Computed values

compound & symmetry & method & formation energy [eV/atom] \\
\hline
monoclinic PdGeSb & P2_1/c & r²SCAN & -0.28 \\